Calculated properties

| Crystal | Space group | Method | Net magnetic moment [μB per atom] |
|---|---|---|---|
| Be3GeP2S2 | P-4m2 | r²SCAN | 0.0 |
| Zn2Cd4Ca2BaP6 | C2/m | r²SCAN | 0.0 |
| Ba4AuGa | P4/mmm | r²SCAN+rVV10 | 0.2 |
| Pd9MnMg2 | P4/mmm | r²SCAN | 0.0 |
| Ba7SbS5 | Cmcm | r²SCAN+rVV10 | 0.1 |
| ZrLuSb | I4/mmm | r²SCAN | 0.0 |
| AlYb3O | Pm-3m | r²SCAN | 0.2 |
| MnCs2Te2 | Ibam | r²SCAN+rVV10 | 0.0 |
| Bi2Ge2S5 | P-3m1 | r²SCAN+rVV10 | 0.0 |
| K4NpF10 | I4/m | r²SCAN | 0.1 |
| Pd6TiGe6 | P6/mmm | r²SCAN+rVV10 | 0.1 |
| K2Fe(SO4)2·2H2O | P-1 | r²SCAN+U | 0.0 |
| AlOsMnTi | F-43m | r²SCAN+rVV10 | 0.0 |
| Na2YbMoO8P | Ibca | r²SCAN | 0.1 |
| Y5CoHg4 | P4/mmm | GGA-PBEsol | 0.1 |
| GaCo3La6 | P2_1/m | r²SCAN | 0.0 |